First-principles data

Within DFT-PBEsol, ordered AlP0.25As0.5Sb0.25 (Cm, No. 8) is found to have a volume of the conventional unit cell (16 atoms) of 379.6 Å³.
ZrHf2GeO8 (Amm2, No. 38) was studied in DFT (LDA), where its volume of the unit cell (Z = 2) equals 251.0 Å³.
Within r2SCAN+rVV10, Be2BO3Br (P3, No. 143) is found to have a unit-cell volume of 96.95 Å³ and a number of formula units Z of 1.
Within BLYP, Ba6BiB3S12 (P21/c) (remark: it relaxed far from the starting structure) is found to have a cell volume V (Z = 4) of 2519 Å³.
CrNd2N2S (Pmmn, No. 59) was studied in DFT-HSE06, where its volume of the unit cell equals 201.2 Å³, its number of formula units Z equals 2 and its volume per atom equals 16.77 Å³.
Within r2SCAN+rVV10, Ba6AsS2I3 (C2/m, No. 12) is found to have a volume of the conventional unit cell (Z = 2) of 909.8 Å³.
Bi2Zn2RbCs (P-3m1, No. 164) was studied in PET-OMat-S (machine-learned potential), where its unit cell volume equals 238.7 Å³, its number of formula units Z equals 1 and its volume per atom equals 39.78 Å³.
Ir2P5O12 (C2/m, No. 12) was studied in DFT-PBEsol, where its volume of the conventional unit cell (Z = 2) equals 498.7 Å³.
Within r2SCAN+rVV10, WTaAgS4 (Cmcm, No. 63) is found to have a unit cell volume of 1068 Å³, a number of atoms in the cell of 56 and a volume per atom of 19.08 Å³.
calcium metavanadate (CaV2O6) (C2/m, No. 12) was studied in DFT-r2SCAN, where its cell volume (18 atoms) equals 221.6 Å³.
yttrium niobate (YNbO4) (P-4m2, No. 115) was studied in DFT (LDA), where its unit-cell volume equals 65.82 Å³ and its number of atoms in the cell equals 6.
SnHfS4 (Cmmm, No. 65) was studied in DFT-PBE, where its unit cell volume equals 281.3 Å³ and its number of atoms in the cell equals 12.
L12 AgPt3 was studied in DFT-PBEsol, where its unit-cell volume equals 61.08 Å³ and its number of formula units Z equals 1.
Within DFT-r2SCAN, Cu2Ir3Y (P6/mmm, No. 191) is found to have a unit cell volume of 96.54 Å³ and a number of formula units Z of 1.
Within PET-MAD-S 1.6 (machine-learned potential), fluorite cadmium fluoride is found to have a cell volume of 155.9 Å³ and a number of formula units Z of 4.
Cu3AuPd2 (P4/mmm, No. 123) was studied in EAM (force field), where its volume of the conventional unit cell equals 83.21 Å³ and its number of atoms in the cell equals 6.